Simulation summary

With r2SCAN, we obtain for AsSY (P4/nmm) a real part of the dielectric function at 633 nm of -2.3 and an Im(ε) at 633 nm of 4.2.